Simulation summary

Within r2SCAN+U, nickel(II) dichromate (100) (space group P-1) (on: cation) is found to have an adsorption energy of H2O on a metal or metalloid ion of -0.98 eV, an adsorption energy of NH3 on a metal or metalloid ion of -1.38 eV and an adsorption energy of H2O on a metal or metalloid ion less that of NH3 of 0.40 eV.